First-principles data

Y2NbC2 [C2/c] / DFT (r2SCAN) / energy above hull: 0.0 meV/atom / cohesive energy: 6.52 eV/atom / states at Fermi level: 0.41 per eV per atom / unenhanced Sommerfeld coefficient: 4.85 mJ/(mol K²) / density: 5.60 g/cm³
Zn<sub>2</sub>Ca<sub>3</sub> [Immm] / DFT (r2SCAN) / energy above hull: 26 meV/atom / cohesive energy: 2.02 eV/atom / states at Fermi level: 0.75 per eV per atom / unenhanced Sommerfeld coefficient: 8.90 mJ/(mol K²) / density: 2.96 g/cm³
Ni<sub>4</sub>GdB [P6/mmm] / DFT (r2SCAN) / energy above hull: 0.0 meV/atom / cohesive energy: 5.24 eV/atom / states at Fermi level: 0.36 per eV per atom / unenhanced Sommerfeld coefficient: 5.16 mJ/(mol K²) / density: 9.09 g/cm³
Fe14GaAl [Cmmm] / DFT (r2SCAN) / energy above hull: 23 meV/atom / cohesive energy: 4.55 eV/atom / states at Fermi level: 0.54 per eV per atom / unenhanced Sommerfeld coefficient: 20.5 mJ/(mol K²) / density: 7.64 g/cm³